Calculated properties

Al3 As10 Ga2 In5 (#6) by PET-MAD-S 1.6+D3(BJ) (machine-learned potential) → conventional cell volume (20 atoms) 503.1 Å³
Al2 Ba3 O9 Sn1 (#164) by MS-B86bl → cell volume 194.6 Å³, number of formula units Z 1
Ge2 N8 Si3 Sn1 (#5) by GGA-PBEsol → unit cell volume 308.1 Å³, number of formula units Z 2
Au2 O5 Sc2 Se2 Sr3 (#139) by r2SCAN+D3(BJ) → cell volume V (Z = 2) 469.0 Å³
Ba2MgIn3 (Cm) by HSE → cell volume 397.8 Å³, number of formula units Z 2, volume per atom 33.15 Å³
L12 TaRh$_3$ (#221) by WC → unit cell volume 57.35 Å³, number of atoms in the cell 4, volume per atom 14.34 Å³
Cs1 Ge8 K3 Sn1 (#107) by r2SCANh → unit cell volume (26 atoms) 860.3 Å³, volume per atom 33.09 Å³
C1 Co2 Mg1 Rh1 (#123) by GGA-PBEsol → cell volume 56.26 Å³, number of atoms in the cell 5, volume per atom 11.25 Å³
Ge1 Ir1 Sr2 (#38) by r²SCAN → cell volume (8 atoms) 224.9 Å³
Ba2 Ga1 O3 (#4) by r²SCAN → unit-cell volume (Z = 4) 464.9 Å³
Ag1 S6 Sb2 Ta1 (#14) by r2SCAN+rVV10 → unit cell volume 898.4 Å³, number of formula units Z 4
Hf1 O8 Zr3 (#71) by MACE-MPA-0 (machine-learned potential) → conventional cell volume 316.4 Å³, number of formula units Z 2, volume per atom 13.18 Å³